Computed values

HSE06 fit to orders gives Y3NiAlS7 (P63) (transition: Néel) a mean-field T_N from exchange constants fitted to magnetic orderings in HSE06 of 103 K, a paramagnetic Curie temperature θp by energy-mapping analysis with HSE06 of -103 K, a spin-wave bandwidth (HSE06, total-energy mapping) of 27 meV and a spin-wave velocity (HSE06, total-energy mapping) of 12.4 km/s.